| Crystal | Space group | Method | Result |
|---|---|---|---|
| zinc-blende AlP | F-43m | SevenNet-0 (machine-learned potential) | cell volume V (Z = 4) 166.7 Å³ |
| monoclinic AlC$_3$N$_5$ | #14 | r²SCAN+rVV10 | cell volume (36 atoms) 338.4 Å³ |
| orthorhombic La$_2$LuNiAl$_3$Ge$_2$ | #38 | DFT-PBEsol | unit cell volume 365.0 Å³; number of formula units Z 2; volume per atom 20.28 Å³ |
| CaY2Te3 | Immm | r²SCAN+rVV10 | cell volume V 355.2 Å³; number of formula units Z 2 |
| orthorhombic HfSnS$_4$ | #74 | PET-MAD-S 1.6+D3(BJ) (machine-learned potential) | unit cell volume 549.3 Å³; number of atoms in the cell 24 |
| orthorhombic CaCuO$_2$ | #65 | SevenNet-l3i5 (machine-learned potential) | conventional cell volume (Z = 4) 193.4 Å³ |
| orthorhombic YFeBe | #62 | DFT-r2SCAN | unit-cell volume (12 atoms) 206.2 Å³ |
| Y2Os3Ir | R-3m | DFT-r2SCAN | unit-cell volume (hexagonal axes) 322.6 Å³; number of atoms in the cell 18 |
| post-perovskite CaPtO$_3$ | - | DFT-PBEsol | unit cell volume 226.6 Å³; number of atoms in the cell 20 |
| monoclinic ScAs$_3$Se$_4$Te$_2$ | #8 | rVV10 | cell volume V 537.4 Å³; number of atoms in the cell 20; volume per atom 26.87 Å³ |
| trigonal Pb$_3$SeTe$_2$ | #164 | AM05 | unit cell volume (Z = 1) 194.1 Å³ |
| LaAu2In4 | Pnma | DFT-r2SCAN | unit-cell volume 656.9 Å³; number of formula units Z 4; volume per atom 23.46 Å³ |
| rhombohedral RbNaSn$_2$O$_3$ | #155 | DFT-HSE06 | cell volume (hexagonal axes, Z = 3) 447.7 Å³ |
| hexagonal SrZnSn | #187 | DFT-HSE06 | cell volume 87.08 Å³; number of atoms in the cell 3; volume per atom 29.03 Å³ |
| chalcopyrite MgSiN$_2$ | #122 | r²SCAN+SOC | cell volume 169.0 Å³; number of atoms in the cell 16 |
| trigonal K$_2$PbSnBi$_2$ | #156 | DFT-r2SCAN | unit cell volume (6 atoms) 236.4 Å³ |
| Mg3VO6 | R-3 | DFT-r2SCAN | cell volume V (hexagonal axes, 60 atoms) 623.4 Å³ |
| AlNbO4 | Pbcn | MACE-MPA-0 (machine-learned potential) | cell volume V 251.1 Å³; number of formula units Z 4 |
| NbTiMo2 | Fm-3m | DFT-PBEsol | cell volume V (Z = 4) 252.6 Å³ |
| Ba2Y2O5 | C2/m | r²SCAN+SOC | unit cell volume (18 atoms) 312.7 Å³ |
| BaPt2Al2 | I4/mmm | DFT-r2SCAN | unit cell volume 216.9 Å³; number of formula units Z 2 |
| rhombohedral ScGaAlInO$_6$ | #146 | SevenNet-0 (machine-learned potential) | volume of the conventional unit cell (hexagonal axes) 354.3 Å³; number of atoms in the cell 30 |
| monoclinic In$_3$Ga$_3$Sb$_2$As$_4$ | #6 | DFT-PBEsol | volume of the unit cell 329.4 Å³; number of formula units Z 1 |
| RbGaAsH | P3m1 | MS2 | cell volume (Z = 1) 92.27 Å³ |
| cubic AgIn$_5$S$_8$ | - | r²SCAN+rVV10 | conventional cell volume 1272 Å³; number of formula units Z 4 |
| trigonal Ta$_2$WSnSe$_8$ | #156 | DFT (LDA) | unit cell volume (12 atoms) 254.3 Å³ |
| monoclinic MnRu$_5$Sn$_6$ | #12 | DFT-r2SCAN | volume of the unit cell (24 atoms) 472.1 Å³ |
| rhombohedral MgSe$_2$ | #166 | DFT (LDA) | conventional cell volume (hexagonal axes, Z = 3) 220.8 Å³ |
| tetragonal Cd$_5$S$_4$Te | #119 | PET-OMAD-S (machine-learned potential) | cell volume 529.0 Å³; number of formula units Z 2 |
| HfIrZn | Cmcm | DFT-r2SCAN | conventional cell volume (12 atoms) 200.6 Å³ |
| tetragonal CsKCuBrCl$_6$ | #119 | DFT-r2SCAN | conventional cell volume (Z = 2) 594.9 Å³ |
| Zr5Zn | P4/mmm | DFT-r2SCAN | unit-cell volume 130.9 Å³; number of atoms in the cell 6; volume per atom 21.81 Å³ |